## C₆H₁₀ (space group P1̄)
r2SCAN + spin-orbit coupling results
magnitude of the valence-band spin splitting: 0.00 meV
linear-in-k valence-band spin-splitting parameter: 0.00 eV Å
energy separation of the spin-split conduction bands: 0.00 meV
linear spin-splitting coefficient of the conduction band: 0.00 eV Å

## In1 Te2 Ti1 (space group R3m)
HSE06 results
calculated band gap E_g: 0.00 eV

## Ba1 O6 Ru2 (space group P3̄1m), Ba interstitial migration, ion charge: 2, path: the easiest
r2SCAN on a learned potential's paths results
migration energy: 0.60 eV

## AlBAs2 (space group R3m), +2% biaxial strain in the (0001) plane
GGA-PBEsol results
frequency of the lowest Γ-point optical mode (negative values denote imaginary frequencies): 86.50 cm^-1
orientation-averaged phonon thermal conductivity at room temperature: 49.70 W/mK
300 K lattice thermal conductivity (LTC) transverse to the c axis: 51.84 W/mK
lattice thermal conductivity parallel to c (300 K): 45.41 W/mK
mean κ_lat of the monoisotopic crystal at room temperature: 50.22 W/mK

## S1 Se1 Te2 Zn4 (space group I4̄2m)
GGA-PBEsol results
θ_D from elastic constants: 257.4 K

## B4 Hf3 Nb3 Ru10 (space group Amm2)
r²SCAN results
plasma frequency: 2.22 eV
root mean square (RMS) electron velocity on the Fermi surface: 3.48 ×10⁵ m/s
ρ_0λ product: 36.2 ×10⁻¹⁶ Ω m²
minimum unscreened plasma frequency: 1.86 eV
largest intraband plasma frequency: 2.78 eV
ρ × λ (best axis): 22.1 ×10⁻¹⁶ Ω m²

## Y3Co2Sn4 (space group P-6)
GGA-PBEsol results
density of electronic states g(E) within roughly 0.2 eV on either side of the Fermi level: 0.337 states/eV per atom

## P2 Ta1 Ti2 (space group P4/mbm)
r²SCAN results
unscreened Drude plasma energy: 3.92 eV
unscreened plasma energy (minimum over polarisation directions): 3.28 eV
lowest plasmon frequency: 20.60 eV
localized surface plasmon resonance quality factor −ε_1/ε_2 at 633 nm: 0.20
solar energy absorption of an opaque layer: 41 %
visible light transmittance of a 10 nm film: 28 %